Simulation summary

Compound; Symmetry; System; Method; Result
ilmenite NaSbO3; R-3; at 300 K; r2SCAN; "κ-weighted median phonon group velocity for transport along the least conductive direction 2.0 km s⁻¹; median lifetime of heat-carrying phonons along the direction of lowest thermal conductivity 14 ps"
BaMgAsF; #129; T = 300 K; r2SCAN; "v_median of heat carriers along the axis of largest κ 1.5 km s⁻¹; median phonon lifetime (heat-carrying modes, κ_max direction) 8.9 ps"